## N2O (space group Pnma)
LDA results
unit cell volume (Z = 4): 154.3 Å³

## NiPtCoFe (space group Pmmm, #47)
vdW-DF-cx results
unit cell volume: 48.00 Å³
number of formula units Z: 1
volume per atom: 12.00 Å³

## MoNbCSn (space group P-3m1, #164)
r²SCAN results
unit cell volume: 122.4 Å³
number of formula units Z: 2

## Mg<sub>2</sub>BN<sub>2</sub>Br (space group C2/c, #15)
LDA results
volume of the unit cell: 355.2 Å³
number of atoms in the cell: 24
volume per atom: 14.80 Å³

## BiLiCa (space group I4/mmm, #139)
WC results
cell volume: 327.8 Å³
number of atoms in the cell: 12

## Ti<sub>2</sub>LuYN<sub>2</sub>O<sub>4</sub> (space group C2, #5)
TM results
volume of the unit cell: 229.0 Å³
number of formula units Z: 2

## CdCu<sub>2</sub>GeSeS<sub>3</sub> (space group P1, #1)
PET-OMat-S (machine-learned potential) results
unit-cell volume (8 atoms): 169.6 Å³

## ThLa<sub>2</sub>O<sub>4</sub>Te (space group P4/mmm, #123)
r²SCAN results
unit-cell volume: 154.7 Å³
number of formula units Z: 1

## K<sub>2</sub>S<sub>3</sub> (space group Cmc2<sub>1</sub>, #36)
SevenNet-l3i5+D3(BJ) (machine-learned potential) results
volume of the conventional unit cell (20 atoms): 524.8 Å³
volume per atom: 26.24 Å³

## SnCuMgLi (space group F-43m, #216)
r²SCAN results
conventional cell volume (16 atoms): 263.9 Å³
volume per atom: 16.50 Å³

## Li5NBr2 (space group Immm)
r²SCAN results
volume of the conventional unit cell (Z = 2): 274.7 Å³
volume per atom: 17.17 Å³

## BiLi<sub>2</sub>SbSeS<sub>3</sub> (space group R3m, #160)
r²SCAN+rVV10 results
volume of the conventional unit cell (hexagonal axes, Z = 3): 512.2 Å³

## MoHf<sub>3</sub>C<sub>2</sub>N<sub>2</sub> (space group C2, #5)
GGA-PBEsol results
unit cell volume (16 atoms): 183.1 Å³

## olivine-type Ca<sub>2</sub>GeS<sub>4</sub>
r²SCAN+rVV10 results
unit cell volume (28 atoms): 700.8 Å³

## GeTe<sub>2</sub> (space group P6<sub>3</sub>mc, #186)
r²SCAN+rVV10 results
cell volume: 163.3 Å³
number of atoms in the cell: 6

## Ga<sub>4</sub>Se<sub>3</sub>S (space group P3m1, #156)
optB88-vdW results
conventional cell volume: 202.3 Å³
number of formula units Z: 1

## RuFe<sub>3</sub>Lu<sub>2</sub> (space group P6<sub>3</sub>/mmc, #194)
r²SCAN results
cell volume V (Z = 2): 193.9 Å³

## BiSb<sub>3</sub>S<sub>4</sub>O<sub>4</sub> (space group Amm2, #38)
HSE06 results
volume of the unit cell (Z = 2): 425.5 Å³

## VHfTi<sub>2</sub>N<sub>4</sub> (space group R3m, #160)
MACE-MPA-0 (machine-learned potential) results
cell volume (hexagonal axes, 24 atoms): 238.3 Å³
volume per atom: 9.931 Å³

## RhTh (space group Pm-3m, #221)
r²SCAN+rVV10 results
unit cell volume: 44.34 Å³
number of atoms in the cell: 2
volume per atom: 22.17 Å³

## ZnRb<sub>2</sub>GeSe<sub>4</sub> (space group I-42m, #121)
LDA results
volume of the unit cell (Z = 2): 418.3 Å³

## Zn<sub>3</sub>Pb<sub>3</sub>Te<sub>4</sub>Se<sub>2</sub> (space group P1, #1)
optB88-vdW results
cell volume: 394.4 Å³
number of formula units Z: 1
volume per atom: 32.86 Å³

## delafossite FeCuO<sub>2</sub> (space group R-3m, #166)
r²SCAN results
unit-cell volume (hexagonal axes): 135.8 Å³
number of atoms in the cell: 12
volume per atom: 11.32 Å³

## Cd2Hg4S3Te3 (space group P3m1)
Stillinger-Weber (force field) results
unit-cell volume: 347.6 Å³
number of atoms in the cell: 12

## ZnRhBa<sub>2</sub> (space group P6<sub>3</sub>/mmc, #194)
r²SCAN+rVV10 results
unit-cell volume: 289.1 Å³
number of formula units Z: 2

## SrMgCu2Zn2 (space group P-3m1)
PET-OMat-S (machine-learned potential) results
volume of the conventional unit cell: 119.1 Å³
number of formula units Z: 1

## VWSiGe<sub>3</sub> (space group Amm2, #38)
GGA-PBEsol results
unit cell volume: 170.5 Å³
number of formula units Z: 2

## VZnSF<sub>5</sub> (space group P-1, #2)
r²SCAN+U results
unit cell volume (Z = 2): 313.3 Å³

## SnCdPb<sub>2</sub>S<sub>4</sub> (space group Pmm2, #25)
r²SCAN results
unit cell volume: 196.3 Å³
number of atoms in the cell: 8

## Ta<sub>2</sub>Mg<sub>2</sub>O<sub>5</sub> (space group P-3m1, #164)
r²SCAN results
unit cell volume: 96.75 Å³
number of formula units Z: 1

## In<sub>5</sub>N<sub>2</sub>PSb<sub>2</sub> (space group Cm, #8)
GGA-PBEsol results
volume of the conventional unit cell (Z = 2): 470.0 Å³

## Fe<sub>2</sub>Mn<sub>5</sub>S<sub>8</sub> (space group I-4m2, #119)
r²SCAN+rVV10 results
cell volume V: 621.6 Å³
number of atoms in the cell: 30